Computed values

MgCoGe in P4/nmm
functional: DFT (PBEsol)
volume of the conventional unit cell: 90.33 Å³
number of formula units Z: 2
volume per atom: 15.06 Å³

Hg3ZnSe2Te2 in Amm2
functional: Stillinger-Weber (force field)
cell volume (16 atoms): 469.9 Å³

delta-GeS<sub>2</sub>
functional: r2SCAN+rVV10
volume of the unit cell (Z = 32): 2298 Å³
volume per atom: 23.94 Å³

Sr2Pd4InBi3 in P-4m2
functional: r2SCAN+rVV10
unit cell volume (10 atoms): 244.5 Å³

CdPd<sub>5</sub>Zn<sub>2</sub> in I4/mmm
functional: DFT (r2SCAN)
cell volume: 241.8 Å³
number of atoms in the cell: 16

RbNa5As2 in Immm
functional: DFT (r2SCAN)
unit cell volume: 509.4 Å³
number of formula units Z: 2

As<sub>2</sub>In<sub>4</sub>NSb in P1
functional: DFT (PBEsol)
unit-cell volume (Z = 1): 206.6 Å³
volume per atom: 25.83 Å³

N<sub>5</sub>Ta<sub>3</sub>TiV in P3m1
functional: r2SCAN+SOC
unit-cell volume (10 atoms): 101.5 Å³

Nowotny–Juza LiNZn
functional: optB86b-vdW
unit cell volume: 116.8 Å³
number of atoms in the cell: 12

smithite (AgAsS<sub>2</sub>) in C2/c
functional: r2SCAN+rVV10
unit cell volume (Z = 24): 2188 Å³
volume per atom: 22.79 Å³

Ni2SnO5 in P2/m
functional: r2SCAN+U+rVV10
unit cell volume (Z = 10): 892.0 Å³

Ba<sub>2</sub>O<sub>6</sub>TaTi in P4/mmm
functional: PET-OMat-S (machine-learned potential)
volume of the unit cell (Z = 1): 137.0 Å³
volume per atom: 13.70 Å³

Al<sub>2</sub>CuO<sub>4</sub> in I4<sub>1</sub>/amd
functional: DFT (r2SCAN)
cell volume V (28 atoms): 261.2 Å³
volume per atom: 9.330 Å³

B2 AlIr
functional: DFT (PBE)
cell volume V: 27.42 Å³
number of atoms in the cell: 2
volume per atom: 13.71 Å³

LaPt<sub>9</sub>Y<sub>2</sub> in R-3m
functional: DFT (r2SCAN)
conventional cell volume (hexagonal axes): 670.3 Å³
number of atoms in the cell: 36

Ba<sub>10</sub>BrCl<sub>4</sub>N<sub>5</sub> in R-3m
functional: r2SCAN+rVV10
cell volume V (hexagonal axes, 60 atoms): 1654 Å³
volume per atom: 27.57 Å³

Ag<sub>5</sub>AuY<sub>6</sub> in P2/m
functional: DFT (r2SCAN)
volume of the unit cell: 283.8 Å³
number of formula units Z: 1

MoS<sub>5</sub>SeTa<sub>2</sub> in Cm
functional: HSE06+D3(BJ)
cell volume V: 321.7 Å³
number of formula units Z: 2

rhombohedral BaO<sub>3</sub>Ti in R3m
functional: BEEF-vdW
cell volume (hexagonal axes, Z = 3): 203.8 Å³
volume per atom: 13.59 Å³

antiperovskite Mn<sub>4</sub>N
functional: hybrid DFT (HSE06)
cell volume (5 atoms): 67.32 Å³

Mg<sub>5</sub>Na in P-62m
functional: DFT (r2SCAN)
conventional cell volume: 143.2 Å³
number of atoms in the cell: 6
volume per atom: 23.86 Å³

FrLiS in P2<sub>1</sub>3
functional: DFT (r2SCAN)
volume of the conventional unit cell: 338.0 Å³
number of formula units Z: 4

Cd12Ge17B8O58 in P-4
functional: LAK
unit cell volume: 1084 Å³
number of formula units Z: 1
volume per atom: 11.41 Å³

O<sub>3</sub>RbTa in P4mm
functional: DFT (r2SCAN)
volume of the conventional unit cell (Z = 1): 81.10 Å³

B<sub>2</sub>S<sub>3</sub>Si in R-3
functional: DFT (r2SCAN)
cell volume V (hexagonal axes): 2111 Å³
number of atoms in the cell: 108

CdPb<sub>3</sub>S<sub>3</sub>Se in Pmmm
functional: PET-MAD-S 1.6 (machine-learned potential)
conventional cell volume: 207.2 Å³
number of formula units Z: 1

A15 IrTi<sub>3</sub> in Pm-3n
functional: hybrid DFT (HSE06)
unit cell volume: 123.7 Å³
number of formula units Z: 2

GeO<sub>4</sub>Si in P2<sub>1</sub>/c
functional: rigid-ion Morse (force field)
unit cell volume (12 atoms): 106.5 Å³
volume per atom: 8.877 Å³

BeLi<sub>2</sub>SiTe<sub>4</sub> in I-4
functional: DFT (PBEsol)
unit cell volume (Z = 2): 428.3 Å³

CuTi in P-6m2
functional: EAM (force field)
remark: doubtful: it relaxed to a cell whose proportions differ from the given one's by over 8%
cell volume: 30.13 Å³
number of formula units Z: 1

PtS in P42/mmc
functional: r2SCAN+rVV10
unit cell volume: 73.80 Å³
number of formula units Z: 2
volume per atom: 18.45 Å³

In2Ga4Te5Se in Cm
functional: HSE06+D3
unit cell volume: 760.1 Å³
number of formula units Z: 2